Within r²SCAN+rVV10 with HSE06 band edges, an oxygen-on-sulfur substitution (O_S) in 1T-zirconium disulfide (in the growth that favours it most) is found to have an E_f(q = 0, E_F = E_VBM) of 0.71 eV.
Within r²SCAN+rVV10, Sc5SbTe4 [I4/m] (remark: metallic, and in good metals electrons carry most of the heat) is found to have a ratio of bulk modulus to shear modulus of 1.98, a longitudinal wave speed c_L of 4.54 km/s, a sound velocity v_T (shear mode) of 2.49 km/s, an average speed of sound of 2.78 km/s, a Debye temp. of 282 K and a glass limit of κ_lat of 0.62 W m⁻¹ K⁻¹.
Within PBEsol, RhAgCaH6 [No. 216] is found to have a conduction-band effective mass of 0.55 mₑ.
Within r²SCAN+rVV10, Sc4SbTe3 [No. 139] is found to have an absorptive part of the interband relative permittivity at 0.5 eV of 18, an absorptive part of the interband relative permittivity at 0.75 eV of 6.0, an absorptive part of the interband relative permittivity at 1 eV of 3.8, an absorptive part of the interband relative permittivity at 1.25 eV of 4.0, an absorptive part of the interband relative permittivity at 1.5 eV of 4.0 and an absorptive part of the interband relative permittivity at 2 eV of 5.5.
A missing oxygen atom (v_O) in LiNbO2 (lithium niobite) [No. 160] (site 3a at 0 0 0.59) was studied in DD-RSH-CAM, where its acceptor ionization energy (0/−1) equals 1.85 eV, its E_CBM - E(0/−1) equals 0.78 eV, its E(−1/−2) - E_VBM equals 2.41 eV and its E_CBM - E(−1/−2) equals 0.23 eV.
SnPd9Hf2 [No. 123] was studied in r²SCAN, where its elastic constant C11 equals 269 GPa, its elastic constant C12 equals 143 GPa, its elastic constant C13 equals 141 GPa, its elastic constant C33 equals 262 GPa, its elastic constant C44 equals 97.8 GPa and its elastic constant C66 equals 102 GPa.
Y2NiPtGa4Al8 [I4/mmm] was studied in SevenNet-l3i5 (machine-learned potential), where its frequency of the lowest Γ-point optical mode (negative values denote imaginary frequencies) equals 45.40 cm⁻¹.
Within r²SCAN+rVV10, the MnTe(11-20) (P63/mmc)/CaCN2(11-20) (R-3m) interface is found to have a work of separation of 0.52 J/m², a shortest film–substrate distance of 2.11 Å and a dipole-induced potential shift at the interface of 1.98 eV.
Within r²SCAN, BaSrPtO3 [C2/m] is found to have a bandgap pressure coefficient α_P of 5.9 meV/GPa, a theoretical dE_g/d ln V of -0.59 eV, a theoretical hydrostatic deformation potential of the lowest direct gap (dE/d ln V) of 0.96 eV and an inverse volume compressibility of 100 GPa.
Within r²SCAN, MnTi6Te2 [No. 189] is found to have a density of states at the Fermi level with spin-orbit coupling of 0.67 per eV per atom.
NiK2O2 [No. 139] (at 300 K) was studied in r²SCAN+U, where its median MFP of heat-carrying phonons equals 12 nm, its κ-weighted median phonon speed equals 2.0 km/s and its median τ_ph (heat carriers) equals 5.7 ps.
Within r²SCAN+rVV10, the Bi2Se3(0001) (R-3m)/ZrO2(101) (P42/nmc) interface is found to have a work of separation of 0.308 J/m², a shortest film–substrate distance of 3.06 Å and a dipole-induced potential shift at the interface of -0.0869 eV.
InNi6Sb [No. 187] was studied in HSE06, where its longitudinal wave velocity of the polycrystalline aggregate equals 5.263 km/s, its transverse wave speed c_T in a polycrystalline solid equals 2.650 km/s and its elastic-constant Debye temperature T_D equals 381.5 K.
Within r²SCAN+rVV10 with HSE06 band edges, YPtSb(110) (F-43m) covered by CuGaSe2(110) (I-42d) is found to have a valence band step from YPtSb to CuGaSe2 of -0.90 eV and a conduction band step from YPtSb to CuGaSe2 of -0.17 eV.
Within r²SCAN, Mg3Ag3Au2 [Pmmm] is found to have a real relative permittivity (n² − k²) at 633 nm of -23 and an imaginary dielectric function ε_2(633 nm) of 7.9.
Within r²SCAN+rVV10 with HSE06 band edges, KBr(100) (Fm-3m) covered by CaF2(111) (Fm-3m) is found to have a valence band step from KBr to CaF2 of -2.75 eV and a conduction band step from KBr to CaF2 of 1.22 eV.